DFT results

Formula & Space group & Case & Method & Remark & Result & measured \\
\hline
orthorhombic Y$_{5}$ScIn$_{6}$ & Immm & - & r²SCAN & - & E_above_hull 29 meV per atom; atomisation energy per atom 3.83 eV/atom; DOS at E$_{F}$ 0.51 per eV per atom; bare Sommerfeld coefficient 14.5 mJ/(mol K²); volumetric mass density 6.33 g/cc & - \\
tetragonal FeNi$_{2}$Rh & I4/mmm & - & r²SCAN & - & E_above_hull 20 meV per atom; atomisation energy per atom 4.97 eV/atom; DOS at E$_{F}$ 0.38 per eV per atom; bare Sommerfeld coefficient 3.56 mJ/(mol K²); volumetric mass density 9.66 g/cc & - \\
Y8Si3Te4S & R-3m & - & r2SCAN+rVV10 & - & E_above_hull 5 meV per atom; atomisation energy per atom 5.40 eV/atom; DOS at E$_{F}$ 0.28 per eV per atom; bare Sommerfeld coefficient 10.4 mJ/(mol K²); volumetric mass density 5.22 g/cc; SOC-corrected formation energy -1.502 eV/atom & - \\
triclinic BiNiO$_{3}$ & P$\bar{1}$ & - & r2SCAN+U & - & entropy of lattice vibrations at 50 K 9.0 J/(mol K); entropy of lattice vibrations at 100 K 29.5 J/(mol K); entropy of lattice vibrations at 200 K 73.0 J/(mol K); entropy of lattice vibrations at 298 K 110.5 J/(mol K); entropy of lattice vibrations at 600 K 188.0 J/(mol K); entropy of lattice vibrations at 1000 K 249.5 J/(mol K) & - \\
BaMg5Au3 & Cmcm & - & r²SCAN & - & E_above_hull 21 meV per atom; atomisation energy per atom 2.85 eV/atom; DOS at E$_{F}$ 0.53 per eV per atom; bare Sommerfeld coefficient 11.16 mJ/(mol K²); volumetric mass density 6.62 g/cc; SOC-corrected formation energy -0.553 eV/atom & - \\
tetragonal Nb$_{4}$MoRu & P4/mmm & - & r²SCAN & - & E_above_hull 13 meV per atom; atomisation energy per atom 6.48 eV/atom; DOS at E$_{F}$ 0.48 per eV per atom; bare Sommerfeld coefficient 6.84 mJ/(mol K²); volumetric mass density 9.36 g/cc & - \\
tetragonal Sc$_{2}$WRu$_{5}$B$_{2}$ & P4/mbm & - & r²SCAN & - & E_above_hull 0.0 meV per atom; atomisation energy per atom 6.56 eV/atom; DOS at E$_{F}$ 0.60 per eV per atom; bare Sommerfeld coefficient 14.1 mJ/(mol K²); volumetric mass density 9.95 g/cc; SOC-corrected formation energy -0.569 eV/atom & - \\
hexagonal Y$_{3}$Mg$_{3}$Au$_{2}$Ga & P$\bar{6}$2m & - & r²SCAN & - & E_above_hull 46 meV per atom; atomisation energy per atom 3.67 eV/atom; DOS at E$_{F}$ 0.66 per eV per atom; bare Sommerfeld coefficient 14.13 mJ/(mol K²); volumetric mass density 6.53 g/cc; SOC-corrected formation energy -0.677 eV/atom & - \\
trigonal KSrMn$_{2}$Br$_{8}$ & P$\bar{3}$ & - & r2SCAN+U+rVV10 & - & E_above_hull 152 meV per atom; DOS at E$_{F}$ 0.80 per eV per atom; bare Sommerfeld coefficient 22.7 mJ/(mol K²); volumetric mass density 3.57 g/cc & - \\
ScZr2Ga2 & P4/mbm & - & r²SCAN & - & E_above_hull 9 meV per atom; atomisation energy per atom 4.84 eV/atom; DOS at E$_{F}$ 0.80 per eV per atom; bare Sommerfeld coefficient 9.45 mJ/(mol K²); volumetric mass density 6.08 g/cc & - \\
orthorhombic Sc$_{2}$GaN$_{3}$ & Imm2 & - & PET-MAD, harmonic, on a structure that the potential relaxed and DFT didn't & - & ω$_{upper}$/ω$_{lower}$ of the lowest phonon gap (MLIP, 1 if none) 1; ZPE (MLIP) 71.7 meV per atom; S$_{vib}$ (298 K, MLIP) 96.6 J/(mol K) & - \\
monoclinic VSe$_{2}$ & C2/m & - & PBEsol+DMFT & - & Sommerfeld constant 7.134 mJ/(mol K²) & - \\
orthorhombic CuNb$_{2}$O$_{6}$ & Pbcn & - & r²SCAN & - & entropy of lattice vibrations at 50 K 8.1 J/(mol K); entropy of lattice vibrations at 100 K 36.0 J/(mol K); entropy of lattice vibrations at 200 K 105.3 J/(mol K); entropy of lattice vibrations at 298 K 165.6 J/(mol K); entropy of lattice vibrations at 600 K 298.8 J/(mol K); entropy of lattice vibrations at 1000 K 407.7 J/(mol K) & - \\
monoclinic CaPd$_{3}$As$_{2}$ & C2/m & - & r²SCAN & - & E_above_hull 0.0 meV per atom; atomisation energy per atom 4.13 eV/atom; DOS at E$_{F}$ 0.40 per eV per atom; bare Sommerfeld coefficient 5.64 mJ/(mol K²); volumetric mass density 7.83 g/cc & - \\
hexagonal Sr$_{3}$CrN$_{3}$ & P6$_{3}$/m & - & r²SCAN & - & Cv (T = 50 K) 37.8 J/(mol K); Cv (T = 100 K) 84.0 J/(mol K); Cv (T = 200 K) 126.0 J/(mol K); Cv (T = 298 K) 144.2 J/(mol K); Cv (T = 600 K) 164.5 J/(mol K); Cv (T = 1000 K) 170.8 J/(mol K) & - \\
La12In3Ga & P4/mmm & - & r²SCAN & - & E_above_hull 24 meV per atom; atomisation energy per atom 3.94 eV/atom; DOS at E$_{F}$ 1.31 per eV per atom; bare Sommerfeld coefficient 49.4 mJ/(mol K²); volumetric mass density 6.73 g/cc & - \\
monoclinic Ba$_{3}$RhAu & P2$_{1}$/m & - & r²SCAN & - & E_above_hull 46 meV per atom; atomisation energy per atom 3.40 eV/atom; DOS at E$_{F}$ 0.82 per eV per atom; bare Sommerfeld coefficient 9.70 mJ/(mol K²); volumetric mass density 6.43 g/cc; SOC-corrected formation energy -0.406 eV/atom & - \\
amorphous Al36B25Si22Ge17 oxide & - & - & r2SCAN+rVV10 & a learned potential made the glass & S$_{vib}$(300 K) 1.79 k_B per atom; zero-point energy (ZPE) 101 meV per atom & - \\
Ca3HgO4 & Pmmn & - & a learned potential, harmonic, at constant volume, without any electrons' part, on a structure that the potential relaxed and DFT didn't & - & harmonic heat capacity at 298 K by a learned potential 168.0 J/(mol K) & - \\
Ti2N & Pnnm & on the lattice of Zr2N & PBEsol+DMFT & - & Sommerfeld constant 6.561 mJ/(mol K²) & - \\
triclinic Li$_{2}$CuW$_{2}$O$_{8}$ & P$\bar{1}$ & - & r²SCAN & - & Cv (T = 50 K) 34 J/(mol K); Cv (T = 100 K) 91 J/(mol K); Cv (T = 200 K) 186 J/(mol K); Cv (T = 298 K) 238 J/(mol K); Cv (T = 600 K) 296 J/(mol K); Cv (T = 1000 K) 313 J/(mol K) & - \\
tetragonal MgCoCr$_{4}$O$_{8}$ & I$\bar{4}$m2 & - & r2SCAN+U & - & entropy of lattice vibrations at 50 K 6 J/(mol K); entropy of lattice vibrations at 100 K 31 J/(mol K); entropy of lattice vibrations at 200 K 113 J/(mol K); entropy of lattice vibrations at 298 K 200 J/(mol K); entropy of lattice vibrations at 600 K 403 J/(mol K); entropy of lattice vibrations at 1000 K 571 J/(mol K) & - \\
orthorhombic VTe$_{3}$ & Cmcm & - & r2SCAN+DMFT at 600 K with a fixed double counting & - & magnetic-ion contribution to the states at the poorer edge of the DMFT gap (0 if there is no gap or a wide band sets it) 0.00 %; electronic heat capacity coefficient by DMFT 6.4 mJ/(mol K²) & - \\
BaRh5P2 & Immm & - & r2SCAN, quasi-harmonic to first order, at constant pressure, with the electrons' part, if any & - & r2SCAN-calculated heat capacity Cp at 300 K 191.2 J/(mol K) & - \\
Y5Bi4Sb & I4/m & - & r2SCAN+rVV10 & - & E_above_hull 2 meV per atom; atomisation energy per atom 4.66 eV/atom; DOS at E$_{F}$ 0.12 per eV per atom; bare Sommerfeld coefficient 2.8 mJ/(mol K²); volumetric mass density 7.55 g/cc; SOC-corrected formation energy -1.179 eV/atom & - \\
tetragonal K$_{3}$Cr$_{2}$Cl$_{7}$ & I4/mmm & - & r2SCAN+U+rVV10 & - & E_above_hull 26 meV per atom; DOS at E$_{F}$ 0.16 per eV per atom; bare Sommerfeld coefficient 4.4 mJ/(mol K²); volumetric mass density 2.58 g/cc & - \\
Mg14MnAl & P-6m2 & - & r²SCAN & - & E_above_hull 68 meV per atom; atomisation energy per atom 1.90 eV/atom; DOS at E$_{F}$ 0.36 per eV per atom; bare Sommerfeld coefficient 13.8 mJ/(mol K²); volumetric mass density 2.04 g/cc & - \\
rhombohedral TaNbC$_{2}$ & R$\bar{3}$m & - & r2SCAN, harmonic, at constant volume & - & constant-volume heat capacity at 298 K (r2SCAN, harmonic approximation) 73.6 J/(mol K) & - \\
amorphous aluminum lanthanum oxide (Al$_{0.69}$La$_{0.31}$O$_{1.5}$) & - & - & r2SCAN+rVV10 & a learned potential made the glass & S$_{vib}$(300 K) 2.12 k_B per atom; zero-point energy (ZPE) 78.4 meV per atom & - \\
tetragonal YBiO & P4/nmm & - & PET-MAD, harmonic, on a structure that the potential relaxed and DFT didn't & - & ω$_{upper}$/ω$_{lower}$ of the lowest phonon gap (MLIP, 1 if none) 1.08; ZPE (MLIP) 37.4 meV per atom; S$_{vib}$ (298 K, MLIP) 101.7 J/(mol K) & - \\
a-Zn-Sn-O (cation ratio Zn:Sn = 71:29) & - & - & r2SCAN+rVV10 & a learned potential made the glass & S$_{vib}$(300 K) 2.67 k_B per atom; zero-point energy (ZPE) 61.3 meV per atom & - \\
B20 MnSi & - & - & PBEsol+DMFT at 600 K with a fixed double counting, paramagnetic & - & E$_{g}$ (DMFT, paramagnetic) 0.0 eV; m*/m$_{band}$ (DMFT) 2.10; Sommerfeld coefficient γ per formula unit from DMFT 13.3 mJ/(mol K²); largest equal-time local moment ⟨m_z²⟩^(1/2) from dynamical mean-field theory (DMFT) 2.05 μB; maximum single-axis long-lived local moment of the paramagnetic phase from DMFT 0.80 μB & band gap 0 eV (a metal, no gap), Sommerfeld coefficient 36 mJ/(mol K²) \\